Simulation summary

Within r2SCAN, VNi$_4$Zn (C2/m) is found to have a C$_{44}$ of 108 GPa, a C$_{55}$ of 82.9 GPa, a C$_{66}$ of 55.9 GPa, a C$_{15}$ of -22.8 GPa, a C$_{25}$ of -29.1 GPa and a C$_{35}$ of 47.7 GPa.

Na4CrO4 (P-1) was studied in r2SCAN+U, where its C$_{24}$ equals 9.5 GPa, its C$_{25}$ equals -0.5 GPa, its C$_{26}$ equals 2.8 GPa, its C$_{34}$ equals 6.5 GPa, its C$_{35}$ equals -7.3 GPa and its C$_{36}$ equals 1.2 GPa.

Within r2SCAN+rVV10, C$_{20}$H$_{14}$MnO$_{10}$ (P$\bar{1}$) is found to have a C$_{45}$ of 5.2 GPa, a C$_{46}$ of -1.6 GPa and a C$_{56}$ of -3.8 GPa.

ScFe2SiC (Cmcm) was studied in r2SCAN, where its C$_{11}$ equals 206 GPa, its C$_{12}$ equals 131 GPa, its C$_{13}$ equals 103 GPa, its C$_{22}$ equals 256 GPa, its C$_{23}$ equals 75.2 GPa and its C$_{33}$ equals 309 GPa.

Nb$_2$Te$_4$O$_{13}$ (P$\bar{1}$) was studied in r2SCAN, where its C$_{11}$ equals 141 GPa, its C$_{12}$ equals 5.5 GPa, its C$_{13}$ equals 13.4 GPa, its C$_{22}$ equals 92.8 GPa, its C$_{23}$ equals 26.1 GPa and its C$_{33}$ equals 85.0 GPa.

Within r2SCAN, MnV$_2$S$_4$ (C2/m) is found to have a C$_{11}$ of 124 GPa, a C$_{12}$ of 34.3 GPa, a C$_{13}$ of 41.3 GPa, a C$_{22}$ of 162 GPa, a C$_{23}$ of 49.8 GPa and a C$_{33}$ of 145 GPa.

Ni$_4$Cu$_2$Zn (C2/m) was studied in r2SCAN, where its C$_{44}$ equals 112 GPa, its C$_{55}$ equals 66.0 GPa, its C$_{66}$ equals 112 GPa, its C$_{15}$ equals -36.1 GPa, its C$_{25}$ equals -0.7 GPa and its C$_{35}$ equals 36.2 GPa.

Mo2As3 (C2/m) was studied in r2SCAN, where its C$_{44}$ equals 86.7 GPa, its C$_{55}$ equals 96.3 GPa, its C$_{66}$ equals 109 GPa, its C$_{15}$ equals 29.5 GPa, its C$_{25}$ equals -9.1 GPa and its C$_{35}$ equals -17.7 GPa.

Within r2SCAN, Sr$_3$Mg$_2$Zn (P4/mmm) is found to have a C$_{11}$ of 35.3 GPa, a C$_{12}$ of 14.3 GPa, a C$_{13}$ of 18.5 GPa, a C$_{33}$ of 30.1 GPa, a C$_{44}$ of 22.0 GPa and a C$_{66}$ of 17.7 GPa.

Within r2SCAN, monoclinic RuP$_4$ is found to have a C$_{11}$ of 264 GPa, a C$_{12}$ of 94.0 GPa, a C$_{13}$ of 102 GPa, a C$_{22}$ of 272 GPa, a C$_{23}$ of 98.4 GPa and a C$_{33}$ of 295 GPa.

Zr2GaSn (P21/m) was studied in r2SCAN, where its C$_{46}$ equals 28.9 GPa.

Within r2SCAN, IrCuSn2 (P-3m1) is found to have a C$_{11}$ of 153 GPa, a C$_{12}$ of 100 GPa, a C$_{13}$ of 78.6 GPa, a C$_{33}$ of 226 GPa, a C$_{44}$ of 53.5 GPa and a C$_{14}$ of 3.9 GPa.

YCuAl$_{11}$ (C2/m) was studied in r2SCAN, where its C$_{11}$ equals 136 GPa, its C$_{12}$ equals 63.8 GPa, its C$_{13}$ equals 67.1 GPa, its C$_{22}$ equals 142 GPa, its C$_{23}$ equals 83.7 GPa and its C$_{33}$ equals 110 GPa.

ordered Ba$_{0.5}$Sr$_{0.5}$Al$_2$ (Imm2) was studied in r2SCAN, where its C$_{11}$ equals 89.5 GPa, its C$_{12}$ equals 19.5 GPa, its C$_{13}$ equals 21.8 GPa, its C$_{22}$ equals 93.2 GPa, its C$_{23}$ equals 28.8 GPa and its C$_{33}$ equals 62.1 GPa.

Within r2SCAN+U, Ba3Mn2O8 (R-3m) is found to have a C$_{11}$ of 117 GPa, a C$_{12}$ of 55.6 GPa, a C$_{13}$ of 54.5 GPa, a C$_{33}$ of 153 GPa, a C$_{44}$ of 37.5 GPa and a C$_{14}$ of -6.8 GPa.

Within r2SCAN+rVV10, C10H18MnN2O8 (P21/c) is found to have a C$_{11}$ of 31.9 GPa, a C$_{12}$ of 11.5 GPa, a C$_{13}$ of 16.8 GPa, a C$_{22}$ of 28.8 GPa, a C$_{23}$ of 12.6 GPa and a C$_{33}$ of 35.9 GPa.

Li$_2$LaTa$_2$O$_7$ (I4/mmm) was studied in r2SCAN, where its C$_{11}$ equals 327 GPa, its C$_{12}$ equals 89.9 GPa, its C$_{13}$ equals 68.4 GPa, its C$_{33}$ equals 101 GPa, its C$_{44}$ equals 75.3 GPa and its C$_{66}$ equals 67.1 GPa.

Within r2SCAN, La2HfZrP4 (P2/m) is found to have a C$_{44}$ of 88.7 GPa, a C$_{55}$ of 88.1 GPa, a C$_{66}$ of 64.8 GPa, a C$_{15}$ of -29.7 GPa, a C$_{25}$ of 29.7 GPa and a C$_{35}$ of 0.2 GPa.

ZnGa$_4$Al$_5$ (Pmmm) was studied in r2SCAN, where its C$_{44}$ equals 17.5 GPa, its C$_{55}$ equals 16.3 GPa and its C$_{66}$ equals 11.4 GPa.

Within r2SCAN+rVV10, C$_{24}$H$_{26}$Co (P$\bar{1}$) is found to have a C$_{24}$ of -1.2 GPa, a C$_{25}$ of -1.9 GPa, a C$_{26}$ of -2.1 GPa, a C$_{34}$ of -3.2 GPa, a C$_{35}$ of -0.9 GPa and a C$_{36}$ of 1.6 GPa.

Within r2SCAN, Pb$_8$Cd(BO$_3$)$_6$ (R$\bar{3}$) is found to have a C$_{15}$ of 3.0 GPa.

Within r2SCAN+rVV10, TlDyP$_2$Se$_6$ (P2$_1$) is found to have a C$_{46}$ of 1.5 GPa.

Y3WO7 (C2221) was studied in r2SCAN+U and HSE06, where its C$_{11}$ equals 200 GPa, its C$_{12}$ equals 81.7 GPa, its C$_{13}$ equals 117 GPa, its C$_{22}$ equals 312 GPa, its C$_{23}$ equals 123 GPa and its C$_{33}$ equals 320 GPa.

Within r2SCAN, WMo (P-1) is found to have a C$_{45}$ of -16.6 GPa, a C$_{46}$ of -0.2 GPa and a C$_{56}$ of 0.1 GPa.

Within r2SCAN, Mg$_4$Cu$_2$In$_5$ (P2/m) is found to have a C$_{46}$ of 0.5 GPa.

Cu$_3$(TeO$_3$)$_2$Br$_2$ (C2/m) was studied in r2SCAN+rVV10, where its C$_{44}$ equals 0.8 GPa, its C$_{55}$ equals 23.8 GPa, its C$_{66}$ equals 25.5 GPa, its C$_{15}$ equals -11.2 GPa, its C$_{25}$ equals -8.6 GPa and its C$_{35}$ equals -11.4 GPa.

Within r2SCAN+rVV10, La6MgGe2Se14 (P3) is found to have a C$_{15}$ of 1.2 GPa.

C$_9$H$_9$Cl$_2$NO (P$\bar{1}$) was studied in r2SCAN+rVV10, where its C$_{45}$ equals 1.5 GPa, its C$_{46}$ equals 2.0 GPa and its C$_{56}$ equals 3.4 GPa.

Within r2SCAN, PtRuO4 (Cmmm) is found to have a C$_{44}$ of 94.8 GPa, a C$_{55}$ of 128 GPa and a C$_{66}$ of 21.9 GPa.

Within r2SCAN, AgTiO(AsO4) (C2/c) is found to have a C$_{44}$ of 24.1 GPa, a C$_{55}$ of 82.9 GPa, a C$_{66}$ of 35.5 GPa, a C$_{15}$ of 24.0 GPa, a C$_{25}$ of 12.0 GPa and a C$_{35}$ of -24.4 GPa.

Sc2Ti3Zn2 (R3m) was studied in r2SCAN, where its C$_{11}$ equals 156 GPa, its C$_{12}$ equals 67.7 GPa, its C$_{13}$ equals 44.3 GPa, its C$_{33}$ equals 189 GPa, its C$_{44}$ equals 43.7 GPa and its C$_{14}$ equals 21.2 GPa.

YPt$_4$ (Imma) was studied in r2SCAN, where its C$_{44}$ equals 29.3 GPa, its C$_{55}$ equals 57.6 GPa and its C$_{66}$ equals 70.4 GPa.